First-principles data

| crystal | space group | method | remark | highest Γ-point phonon frequency [cm^-1] |
|---|---|---|---|---|
| In2Al2NSb3 | Amm2 | HSE06 | without LO-TO splitting | 942 |